First-principles data

GGA-PBEsol gives lead titanium niobium selenide (Pb2TiNbSe6) (space group P-3m1) a cell volume of 239.0 Å³ and a number of formula units Z of 1.
r²SCAN gives Y3AsS6 (space group Cmc2_1) a cell volume of 955.2 Å³ and a number of atoms in the cell of 40.
PET-OMAD-S (machine-learned potential) gives Al4P3Sb (space group Amm2) a cell volume (16 atoms) of 358.1 Å³ and a volume per atom of 22.38 Å³.
PET-OMat-S (machine-learned potential) gives ZrRuCoAl intermetallic (space group F-43m) a cell volume (16 atoms) of 235.9 Å³.